Calculated properties

formula; space group; functional; result
MoP; Pnma; DFT (LDA); "volume of the unit cell 112.2 Å³; number of formula units Z 4"
ZrTiSi4; F222; PET-OMat-S (machine-learned potential); "volume of the unit cell 372.7 Å³; number of formula units Z 4"
Sn2SiGe5; Cm; vdW-DF3-opt2; "volume of the unit cell 404.5 Å³; number of atoms in the cell 16"
SrPdPb; P-62m; DFT-r2SCAN; "volume of the unit cell 232.3 Å³; number of formula units Z 3"
TiGe; F-43m; PET-MAD-S 1.6 (machine-learned potential); volume of the unit cell (8 atoms) 196.1 Å³
MgHg2BeTe4; P-4m2; PET-OMat-S (machine-learned potential); "volume of the unit cell 258.3 Å³; number of atoms in the cell 8"
ZnSnSe2; Pm; DFT-PBEsol; "volume of the unit cell 102.8 Å³; number of atoms in the cell 4; volume per atom 25.70 Å³"
β-Sb2Te3; C2/m; r²SCAN+rVV10; "volume of the unit cell 635.4 Å³; number of formula units Z 4"